Computed values

crystal & symmetry & system & theory & remark & result & experiment \\
\hline
orthorhombic Sc$_2$SbSe & Pmmn, orthorhombic & - & DFT (r2SCAN) & - & dimensionless electron–phonon coupling (EPC) strength λ 0.21; share of the total EPC constant due to the three lowest-frequency phonon branches 10 %; superconducting critical temperature T$_c$ 0.00 K; superconducting Tc from anisotropic theory 0.00 K; phonon-enhanced Sommerfeld coefficient 4.9 mJ/(K² mol of formula units); D(E$_F$) including both spins 0.43 per eV per atom & - \\
monoclinic Sc$_3$Ni$_4$Zn$_2$ & C2/m, monoclinic & - & hybrid DFT (HSE06) & - & volume 15 Å³/atom & - \\
cubic Ra$_2$LaPtO$_6$ & Fm$\bar{3}$m, cubic & - & DFT (r2SCAN) & - & Fermi-level DOS projected onto Ra 6d orbitals (per eV per Ra atom) 0.10; Fermi-level DOS projected onto La 5d orbitals (per eV per La atom) 0.062; Fermi-level DOS projected onto La 4f orbitals (per eV per La atom) 0.060; Fermi-level DOS projected onto Pt 5d orbitals (per eV per Pt atom) 2.12; Fermi-level DOS projected onto O 2p orbitals (per eV per O atom) 0.50 & - \\
BaNiC2 & P41 & temperature: 600, bands: hse06, carriers: holes, doping: 19 & strained cells' stresses (r2SCAN+rVV10) & - & AMSET input longitudinal modulus 158 GPa & - \\
tetragonal BaSi$_2$P$_2$ & P4$_2$mc, tetragonal & - & DFT (r2SCAN) & - & stiffness coefficient c$_{11}$ 128 GPa; stiffness coefficient c$_{12}$ 20.9 GPa; stiffness coefficient c$_{13}$ 36.6 GPa; stiffness coefficient c$_{33}$ 116 GPa; stiffness coefficient c$_{44}$ 42.8 GPa; stiffness coefficient c$_{66}$ 30.9 GPa & - \\
hexagonal NiSe & - & - & GW (G₀W₀@HSE06) & - & computed smallest valence-to-conduction band separation at the same k-point 1.78 eV; bandgap calculated with spin–orbit coupling (SOC) 1.33 eV; quasi-particle pole strength at the valence band top 0.79; Z factor at the conduction band edge 0.69 & - \\
tetragonal ordered Ti$_2$Ga$_{2.5}$Al$_{0.5}$ & P4/m, tetragonal & - & DFT (r2SCAN) & - & stiffness coefficient c$_{11}$ 213 GPa; stiffness coefficient c$_{12}$ 64.1 GPa; stiffness coefficient c$_{13}$ 79.5 GPa; stiffness coefficient c$_{33}$ 198 GPa; stiffness coefficient c$_{44}$ 107 GPa; stiffness coefficient c$_{66}$ 72.2 GPa & - \\
cubic CsCuTeS$_3$ & P2$_1$3, cubic & - & DD-r2SCANH with spin-orbit coupling & - & computed energy band gap 3.2 eV & CsCuTeS3 (cubic): band gap 2.15 eV \\
AgMoF6 & P-1 & - & r2SCAN+U & - & principal EFG component V$_{zz}$ at the Ag site -3.25 ×10²¹ V/m²; electric field gradient asymmetry η at the silver nucleus 0.35; principal EFG component V$_{zz}$ at the Mo site 15.9 ×10²¹ V/m²; electric field gradient asymmetry η at the molybdenum nucleus 0.19; Mo quadrupolar coupling constant C$_Q$ (absolute value) 8.46 MHz; highest Mo NQR frequency 2.52 MHz & - \\
tetragonal Mg$_4$Pd$_5$Cu & P4/mmm, tetragonal & - & DFT (r2SCAN) & - & principal EFG component V$_{zz}$ at the Cu site 1.52 ×10²¹ V/m²; electric field gradient asymmetry η at the copper nucleus 0.00; Cu quadrupolar coupling constant C$_Q$ (absolute value) 8.06 MHz; highest Cu NQR frequency 4.03 MHz & - \\
CoFeV4O12 & P1 & - & r2SCAN+U shifted to the HSE06 gap & - & computed absorption onset energy minus bandgap 0.06 eV; direct absorption onset at α = 10 μm⁻¹ 3.33 eV; α at 589 nm (direct transitions only) 4.4 per μm; η$_{max}$ of an ideal 0.5 μm thick solar cell (direct transitions only) 20.8 % & - \\
amorphous Al64P25B11 oxide & - & - & r2SCAN+rVV10 & a learned potential made the glass & mass density ρ$_m$ 2.80 g/cm3 & - \\
Cs3NpO4(OH)2·3H2O & C2/c & - & DFT (r2SCAN) & - & specific heat c$_v$ at 298 K 0.414 J g⁻¹ K⁻¹ & - \\
hexagonal Mn$_3$CoSb$_5$ & P6$_3$/mmc, hexagonal & - & r2SCAN+rVV10 & - & formation enthalpy 0.1 eV per atom & - \\
Na2ZnSiO4 & Pna21 & - & DFT (r2SCAN) & - & Na-projected mean phonon frequency 202 cm^-1; Zn-projected mean phonon frequency 191 cm^-1; Si-projected mean phonon frequency 582 cm^-1; O-projected mean phonon frequency 472 cm^-1 & - \\
Pd5PtSn2 & I4/mmm & - & optB88-vdW & - & formation enthalpy -0.5 eV per atom & - \\